{"compound": "B2 IrAl", "space_group": "#221", "system": "ε_biax = -1.5% in the (001) plane", "method": "PET-OMat-S (machine-learned potential)", "frequency of the lowest Γ-point optical mode (negative values denote imaginary frequencies) [cm⁻¹]": 283.1}
{"compound": "alpha-hafnium", "system": "at 1 gigapascals", "method": "GGA-PBEsol", "frequency of the lowest Γ-point optical mode (negative values denote imaginary frequencies) [cm⁻¹]": 77.80, "phonon resistivity ρph perpendicular to c at T = 300 K [μΩ-cm]": 30.43, "c-axis ρe-ph at 300 K [μΩ-cm]": 27.54, "λep": 0.412, "electron MFP at 300 K [nm]": 5.114, "observed": "Hf (P63/mmc) at ambient pressure: electron–phonon coupling constant = 0.34 (by McMillan's formula); Hf (hexagonal, P63/mmc) at ambient pressure: resistivity = 32 μΩ cm (single crystal, in the basal plane, 273 K), resistivity = 32.7 μΩ cm (single crystal, along c, 273 K)"}
{"compound": "cubic strontium chloride", "system": "at 4.5 gigapascals", "method": "GGA-PBEsol", "frequency of the lowest Γ-point optical mode (negative values denote imaginary frequencies) [cm⁻¹]": 178.2, "mean κ_lat (T = 300 K) [W/(m K)]": 6.027, "average κL at 300 K (isotopically pure) [W/(m K)]": 6.112, "observed": "SrCl2 (Fm-3m) at ambient pressure: thermal conductivity = 2.11 W/(m K) (ceramic, 300 K, hot-pressed, impure, corrected for 3 vol% TiO2 opacifier)"}
{"compound": "cubic beryllium tungstate", "space_group": "#216", "method": "GGA-PBEsol", "frequency of the lowest Γ-point optical mode (negative values denote imaginary frequencies) [cm⁻¹]": 32.78, "average ε∞": 2.457, "n∞ (orientational average)": 1.567, "refractive index difference ne − no": 0.000}